DFT results

formula; symmetry; case; functional; remark; result
CaY2ZrO6; R3; Ca-site vacancy; r2SCAN with HSE06 band edges; further charges may be stable; "(-2/-1) charge transition level above the VBM 1.76 eV; (-2/-1) charge transition level below the CBM 4.47 eV"
ZnRhF5; C2/c; Zn-on-Rh antisite defect; r2SCAN with HSE06 band edges; further charges may be stable; "(-1/0) charge transition level above the VBM 1.11 eV; (-1/0) charge transition level below the CBM 2.12 eV"